compound & symmetry & system & theory & remark & result \\
\hline
Sr5Mg & P-62m & - & HISS+SOC & doubtful: the average over energy may be far from the value at the Fermi level itself, and can even change the other way & mean density of states in a window of roughly ±0.2 eV centred on E$_F$ 0.719 states/eV per atom \\
CaCd$_3$ & Pm$\bar{3}$m & - & PBEsol & - & mean density of states in a window of roughly ±0.2 eV centred on E$_F$ 0.570 states/eV per atom; ⟨v$_F$⟩ 8.010 10⁵ m/s; direction-averaged ω$_p$ 7.491 eV; (ρλ)_avg over directions 8.754 10⁻¹⁶ Ω m² \\
In2B3As3Sb2 & Imm2 & at 16 GPa & LDA & - & mean density of states in a window of roughly ±0.2 eV centred on E$_F$ 0.344 states/eV per atom \\
Ir$_8$Ni & I4/mmm & +1.5% strain applied along the [100] axis & HSEsol+SOC & - & mean density of states in a window of roughly ±0.2 eV centred on E$_F$ 0.861 states/eV per atom \\
GdInNi$_4$ & F$\bar{4}$3m & at the lattice parameters of UNi$_4$In & PBEsol+U & - & mean density of states in a window of roughly ±0.2 eV centred on E$_F$ 0.665 states/eV per atom; spin polarization near E$_F$ 7.86 %; largest on-site spin moment 7.038 μ_B \\
Cu$_3$Ir & C2/m & ε$_{biax}$ = +1% in the (001) plane & N12 & - & mean density of states in a window of roughly ±0.2 eV centred on E$_F$ 0.677 states/eV per atom; ⟨v$_F$⟩ 3.753 10⁵ m/s \\
PdSiZr & P$\bar{6}$2m & - & MS0 & - & mean density of states in a window of roughly ±0.2 eV centred on E$_F$ 0.394 states/eV per atom; energy difference ΔE with respect to the Pnma phase 57.42 meV/atom \\
LaCoGa3 & I4mm & on the lattice of LaCoSi3 & LAK & - & mean density of states in a window of roughly ±0.2 eV centred on E$_F$ 0.697 states/eV per atom \\
Co3Pd2Ni3 & R3m & - & PBEsol & - & mean density of states in a window of roughly ±0.2 eV centred on E$_F$ 1.193 states/eV per atom; spin polarization near E$_F$ -69.28 %; largest on-site spin moment 1.794 μ_B \\
HfPt$_8$ & I4/mmm & - & r2SCAN+SOC & - & mean density of states in a window of roughly ±0.2 eV centred on E$_F$ 0.874 states/eV per atom \\
WRuAg2 & Cmcm & - & optB88-vdW & - & mean density of states in a window of roughly ±0.2 eV centred on E$_F$ 0.575 states/eV per atom \\
AuIn2Ga & R3m & - & r2SCAN+SOC & - & mean density of states in a window of roughly ±0.2 eV centred on E$_F$ 0.345 states/eV per atom; ⟨v$_F$⟩ 11.01 10⁵ m/s \\